{"compound": "orthorhombic NiSi (001) on trigonal BaMg2P2 (10-11)", "method": "r2SCAN+rVV10", "shortest distance across [Å]": 2.38, "interface dipole [eV]": 2.32}
{"compound": "bcc Cr (100) on cubic VN (100)", "method": "r2SCAN+rVV10", "shortest distance across [Å]": 1.95, "contact potential [eV]": 0.0229}
{"compound": "cubic ZrC (100) on α-Li2O (111)", "method": "r2SCAN+rVV10", "shortest distance across [Å]": 2.18, "interface dipole [eV]": 1.58}
{"compound": "body-centered cubic Na (110) on TiSi2 (010) [Cmcm]", "method": "r2SCAN+rVV10", "shortest distance across [Å]": 3.03, "contact potential [eV]": -2.40}
{"compound": "monoclinic MoTe2 (001) on trigonal MgCl2 (0001)", "method": "r2SCAN+rVV10", "shortest distance across [Å]": 3.86, "interface dipole [eV]": 0.143}
{"compound": "monoclinic La2Si2O7 (011) on rhombohedral BiAlO3 (11-20)", "method": "r2SCAN+rVV10", "shortest distance across [Å]": 2.11}
{"compound": "D019 Ti3Al (0001) on cubic CuBr (110)", "method": "r2SCAN+rVV10", "shortest distance across [Å]": 2.42, "interface dipole [eV]": -0.510}
{"compound": "trigonal SiO2 (10-10) on orthorhombic AlInN2 (010) [wurtzite (10-10)]", "method": "r2SCAN+rVV10", "shortest distance across [Å]": 1.76}
{"compound": "body-centered cubic Nb (110) on cubic TlBr (110)", "method": "r2SCAN+rVV10", "shortest distance across [Å]": 2.66}
{"compound": "orthorhombic NiSi (111) on trigonal HfS2 (0001)", "method": "r2SCAN+rVV10", "shortest distance across [Å]": 2.15, "interface dipole [eV]": -0.71}
{"compound": "delafossite PtCoO2 (0001) on hexagonal BaAgSb (0001)", "method": "r2SCAN+rVV10", "shortest distance across [Å]": 2.55, "interface dipole [eV]": 6.29}
{"compound": "face-centered cubic Rh (111) on cubic AlAs (111)A", "method": "r2SCAN+rVV10", "shortest distance across [Å]": 2.37, "interface dipole [eV]": 0.05}